* Na₂CuBN₂ (space group P3̄m1, No. 164): DFT-HSE06 magnetic moment 0.00 μB/atom
* NbMo (space group Cmme, No. 67): MACE-MPA-0 (machine-learned potential) lowest optical phonon at the zone centre (negative if imaginary) 96.54 cm⁻¹
* CaCd3 (space group Pm-3m), (111) surface, 5.3 Å film: revPBE theoretical band gap 0.00 eV
* CaBe₂Ge₂ (space group I4/mmm, No. 139): DFT-r2SCAN density 4.22 g/cm³, energy above competing phases 45 meV/atom, cohesive energy 3.78 eV/atom, states at Fermi level 0.20 per eV per atom [measured: CaBe2Ge2 (CaBe2Ge2 type, P4/nmm): density = 4.21 g/cm³ (X-ray diffraction)]
* CsFeTiO₄ (space group R32, No. 155): r²SCAN+U magnetic moment 0.00 μB/atom
* Tm3ScTe6 (space group C2/m): DFT-PBEsol energy to lift an f electron into the empty bands, in the Hubbard-I limit 5.8 eV
* NiH (space group Fm3̄m, No. 225): PET-OMAD-S (machine-learned potential) (remark: without LO-TO splitting) highest zone-center phonon 793 cm-1
* NbS₂Cl₂ (space group Cm, No. 8): r²SCAN+rVV10 density-of-states mass of the electrons 2.36 mₑ, electron mass in the lightest direction 0.33 mₑ, electron mass in the heaviest direction 39.65 mₑ, electrons' distance to the next band at their edge 0.45 eV, density-of-states mass of the holes 12.12 mₑ, hole mass in the lightest direction 3.22 mₑ
* CsRb(BH4)2 (space group R-3m): DFT-HSE06 theoretical band gap 6.88 eV
* FeZrCl₆ (space group P3̄1c, No. 163): DFT-PBE theoretical least direct gap 0.30 eV
* Ba₂HgSi (space group Fm3̄m, No. 225): DFT-r2SCAN volume 34.0 Å³/atom
* chalcopyrite CdSnP₂: DFT (LDA) formation energy -0.08 eV/atom [measured: formation enthalpy = -0.233 eV/atom]